{"compound": "RhNbSi", "space_group": "Pnma, orthorhombic", "method": "r2SCAN", "volume of the conventional unit cell (12 atoms) [Å³]": 175.6}
{"compound": "CaPr2", "space_group": "P63/mmc", "method": "r2SCAN", "volume of the conventional unit cell (Z = 2) [Å³]": 233.9}
{"compound": "ReNaRb2O5", "space_group": "I4mm, tetragonal", "method": "r2SCAN", "unit cell volume (18 atoms) [Å³]": 314.5}
{"compound": "HgSrBaSb2", "space_group": "Cmc21, orthorhombic", "method": "MACE-MPA-0 (machine-learned potential)", "unit-cell volume (20 atoms) [Å³]": 717.2}
{"compound": "Mn2PbF6", "space_group": "P-31m, trigonal", "method": "PET-OMat-S (machine-learned potential)", "cell volume V (9 atoms) [Å³]": 145.8}
{"compound": "In2Al2PAsSb2", "space_group": "Cm, monoclinic", "method": "r2SCAN+SOC", "unit-cell volume [Å³]": 448.0, "number of formula units Z": 2}
{"compound": "Sn2CuAu", "space_group": "Pmma, orthorhombic", "method": "LDA", "unit-cell volume [Å³]": 161.4, "number of formula units Z": 2}
{"compound": "SnSiSSe3", "space_group": "Cm", "method": "rVV10", "cell volume V (12 atoms) [Å³]": 285.6, "volume per atom [Å³]": 23.80}
{"compound": "V2N", "space_group": "I41/amd, tetragonal", "method": "LDA", "cell volume V (Z = 4) [Å³]": 122.3}
{"compound": "PbTlBrCl2", "space_group": "Cmcm, orthorhombic", "method": "r2SCAN+rVV10", "cell volume (Z = 4) [Å³]": 621.6}
{"compound": "LiCaCoH6", "space_group": "F-43m", "method": "MACE-MPA-0+D3(BJ) (machine-learned potential)", "unit cell volume (36 atoms) [Å³]": 296.7}
{"compound": "ordered Cs1.5Rb0.5CuP", "space_group": "Pm, monoclinic", "method": "r2SCAN+rVV10", "volume of the unit cell [Å³]": 248.7, "number of atoms in the cell": 8}
{"compound": "cubic perovskite BaMoO3", "space_group": "Pm-3m", "method": "r2SCAN", "unit-cell volume [Å³]": 66.65, "number of formula units Z": 1, "volume per atom [Å³]": 13.33}
{"compound": "AuAg3La4", "space_group": "Pm, monoclinic", "method": "r2SCAN", "volume of the conventional unit cell (8 atoms) [Å³]": 226.6}
{"compound": "MnRbCl4", "space_group": "P-1, triclinic", "method": "r2SCAN+U+rVV10", "cell volume [Å³]": 650.9, "number of formula units Z": 4}
{"compound": "GaAlNAs", "space_group": "P3m1, trigonal", "method": "PBEsol", "unit cell volume [Å³]": 130.1, "number of atoms in the cell": 8}
{"compound": "double perovskite IrNiLa2O6", "method": "r2SCAN+U", "unit cell volume [Å³]": 248.8, "number of formula units Z": 2}
{"compound": "Mg2Zn2SeTe3", "space_group": "P-4m2", "method": "PBEsol", "unit cell volume [Å³]": 232.0, "number of formula units Z": 1}
{"compound": "ReWS3Se", "space_group": "P3m1, trigonal", "method": "PBE+D3(BJ)", "cell volume V (6 atoms) [Å³]": 105.7}
{"compound": "MnMgNa2Se4", "space_group": "P21/m, monoclinic", "method": "r2SCAN", "conventional cell volume (16 atoms) [Å³]": 349.8, "volume per atom [Å³]": 21.86}
{"compound": "HfHgLaAs3", "space_group": "P21/m, monoclinic", "method": "HSE06", "unit-cell volume [Å³]": 280.3, "number of formula units Z": 2}
{"compound": "V2ScNa3O8", "space_group": "C2/m, monoclinic", "method": "r2SCAN", "unit-cell volume [Å³]": 365.4, "number of formula units Z": 2, "volume per atom [Å³]": 13.05}
{"compound": "LiNi5", "space_group": "Cmmm", "method": "MACE-MPA-0 (machine-learned potential)", "unit-cell volume (Z = 2) [Å³]": 132.1}
{"compound": "Fe25Ba6S27", "space_group": "P-4m2, tetragonal", "method": "r2SCAN", "cell volume V (58 atoms) [Å³]": 1118}